Compound & Space group & Case & Theory & Remark & Total magnetic moment per atom [μB per atom] \\
\hline
PbBiMn2AlO8 & Cm, No. 8 & - & r2SCAN+U+rVV10 & - & 0.0 \\
KBa2Os3O12 & R-3m, No. 166 & - & r²SCAN & - & 0.1 \\
Na4Pd3PaO8 & C2/m, No. 12 & - & r²SCAN & - & 0.1 \\
Y2ZnSe & Cmcm, No. 63 & - & r²SCAN & - & 0.0 \\
NbVNiPt & Pmmm, No. 47 & - & r²SCAN & - & 0.0 \\
Al4CO4 & Cmc21, No. 36 & - & r²SCAN & - & 0.0 \\
Fe3CoMnNi & P4mm, No. 99 & +1.6% biaxial strain in the (001) plane & PBEsol+SOC & - & 1.8 \\
Ni3TeO6 & R3, No. 146 & - & r2SCAN+U & - & 0.0 \\
BaFeGaAl2 & P4/mmm, No. 123 & - & r²SCAN & - & 0.0 \\
Hf2MoC3 & P-3m1, No. 164 & - & r²SCAN & - & 0.0 \\
Na2MnSb2S6 & C2/m, No. 12 & - & r²SCAN & - & 0.3 \\
Fr2LiEuI6 & Fm-3m, No. 225 & - & r2SCAN+rVV10 & - & 0.6 \\
layered perovskite Sr2RuO4 & I4/mmm, No. 139 & - & r2SCAN+D4 & - & 0.3 \\
olivine-type NaErGeO4 & - & - & HSE06 & 4f moments left out & 0.0 \\
Cs2CoNbS4 & P-1, No. 2 & - & r2SCAN+rVV10 & - & 0.2 \\
CsMn4Cl9 & I41/a, No. 88 & - & r2SCAN+U+rVV10 & - & 0.0 \\
MgV2B6 & R-3m & - & r²SCAN & - & 0.0 \\
RbBaCrCl6 & P-31c, No. 163 & - & r2SCAN+U+rVV10 & - & 0.3 \\
Hg4TeSe2S & I-42m, No. 121 & - & r2SCAN+rVV10 & - & 0.0 \\
NaCuF3 & P21/c & - & r²SCAN & - & 0.0 \\
tolbachite (CuCl2) & - & - & optB88-vdW & in its own antiferromagnetic order & 0.0 \\
CaAg2SnS4 & I-42m, No. 121 & - & r2SCAN+rVV10 & - & 0.0 \\
CeNp3S4 & Cmmm, No. 65 & - & r²SCAN & - & 0.0 \\
HfCo2Cu & P4/mmm, No. 123 & on the lattice of HfRh2Cu & optPBE-vdW & - & 0.2 \\